{"compound": "Nb2V2GeSi", "space_group": "P4mm", "method": "r2SCAN", "volume of the unit cell [Å³]": 89.94, "number of formula units Z": 1}
{"compound": "Y2PtSn", "space_group": "P21/m", "method": "r2SCAN", "cell volume V (Z = 2) [Å³]": 200.7}
{"compound": "Ga2S3", "space_group": "Cm", "method": "PET-MAD-S 1.6 (machine-learned potential)", "volume of the conventional unit cell [Å³]": 481.8, "number of formula units Z": 4}
{"compound": "HfZn", "space_group": "P4/nmm", "method": "PBEsol", "conventional cell volume (Z = 2) [Å³]": 70.43}
{"compound": "V2Mn3CoGa2", "space_group": "R3m", "method": "r2SCAN", "unit-cell volume (hexagonal axes) [Å³]": 320.9, "number of atoms in the cell": 24}
{"compound": "MgZn2STe2", "space_group": "Imm2", "method": "PET-MAD-S 1.6 (machine-learned potential)", "unit-cell volume (12 atoms) [Å³]": 319.9, "volume per atom [Å³]": 26.66}
{"compound": "YBiO2Br2", "space_group": "P21/m", "method": "r2SCAN", "volume of the unit cell (12 atoms) [Å³]": 259.0, "volume per atom [Å³]": 21.58}
{"compound": "As4S3Te3", "space_group": "C2/m", "method": "rVV10", "unit-cell volume [Å³]": 521.9, "number of formula units Z": 2}
{"compound": "SnHfSi2O8", "space_group": "Cmmm", "method": "PET-OMat-S (machine-learned potential)", "unit cell volume [Å³]": 246.8, "number of atoms in the cell": 24, "volume per atom [Å³]": 10.29}
{"compound": "C6H8Cl2N2O2Zn", "space_group": "Pc", "method": "r2SCAN+rVV10", "unit cell volume (42 atoms) [Å³]": 479.2}
{"compound": "K2UTe3", "space_group": "C2/m", "method": "PBE", "unit-cell volume [Å³]": 932.4, "number of atoms in the cell": 24}
{"compound": "C6Al2Cl10N2Te4", "space_group": "P-1", "method": "rVV10", "unit cell volume (Z = 1) [Å³]": 590.0}
{"compound": "BaSrAgGe", "space_group": "R3m", "method": "PBEsol", "conventional cell volume (hexagonal axes) [Å³]": 447.2, "number of atoms in the cell": 12, "volume per atom [Å³]": 37.27}
{"compound": "3R-NbS2", "space_group": "R3m", "method": "HSE06+D3(BJ)", "volume of the unit cell (hexagonal axes, 9 atoms) [Å³]": 162.7}
{"compound": "Ca2Mg2Si3Ge3", "space_group": "Pm", "method": "r2SCAN+D3(BJ)", "unit cell volume [Å³]": 226.4, "number of atoms in the cell": 10}
{"compound": "Ba2ZrTiO6", "space_group": "Fm-3m", "method": "LDA", "cell volume [Å³]": 529.5, "number of formula units Z": 4, "volume per atom [Å³]": 13.24}
{"compound": "Ti2N", "space_group": "P-3m1", "method": "r2SCAN", "unit cell volume [Å³]": 37.03, "number of formula units Z": 1}
{"compound": "Sc4TiN5", "space_group": "I4/m", "method": "PBEsol", "unit cell volume (Z = 2) [Å³]": 213.4, "volume per atom [Å³]": 10.67}
{"compound": "WRh5Al4", "space_group": "P4/mmm", "method": "SevenNet-l3i5 (machine-learned potential)", "volume of the conventional unit cell [Å³]": 139.3, "number of formula units Z": 1, "volume per atom [Å³]": 13.93}
{"compound": "NiAuCu2Sn8", "space_group": "I4/mmm", "method": "r2SCAN+rVV10", "cell volume V [Å³]": 531.4, "number of formula units Z": 2}
{"compound": "In5Sb3S3", "space_group": "Pmm2", "method": "PBEsol", "unit cell volume (11 atoms) [Å³]": 359.4}
{"compound": "Cs2Li4Br5Cl", "space_group": "I-42m", "method": "TM", "volume of the conventional unit cell (Z = 2) [Å³]": 670.5}
{"compound": "Ta4W5", "space_group": "P-3m1", "method": "r2SCAN", "unit cell volume [Å³]": 150.1, "number of formula units Z": 1}
{"compound": "GeSi2", "space_group": "C2/m", "method": "PBE", "unit-cell volume [Å³]": 258.4, "number of atoms in the cell": 12}
{"compound": "Ra2Os7O18", "space_group": "P-1", "method": "r2SCAN", "volume of the conventional unit cell [Å³]": 336.4, "number of formula units Z": 1, "volume per atom [Å³]": 12.46}
{"compound": "CsC2AsH6Se2", "space_group": "C2/c", "method": "HSE06", "volume of the unit cell [Å³]": 936.0, "number of atoms in the cell": 48}
{"compound": "BaScB2O6", "space_group": "R-3", "method": "PBEsol", "volume of the unit cell (hexagonal axes) [Å³]": 386.7, "number of atoms in the cell": 30, "volume per atom [Å³]": 12.89}
{"compound": "Ni4GaGe3", "space_group": "Pmc21", "method": "r2SCAN", "unit cell volume (Z = 2) [Å³]": 211.7}
{"compound": "Al8Te4Se3S", "space_group": "P3m1", "method": "r2SCAN+D3(BJ)", "unit cell volume [Å³]": 440.0, "number of formula units Z": 1, "volume per atom [Å³]": 27.50}
{"compound": "VW2", "space_group": "P-3m1", "method": "r2SCAN", "cell volume V [Å³]": 45.00, "number of formula units Z": 1}
{"compound": "CuS", "space_group": "Pbca", "method": "r2SCAN+rVV10", "cell volume V [Å³]": 241.6, "number of formula units Z": 8, "volume per atom [Å³]": 15.10}
{"compound": "Y3Rh2Au3", "space_group": "P-62m", "method": "r2SCAN", "unit cell volume (Z = 1) [Å³]": 165.3}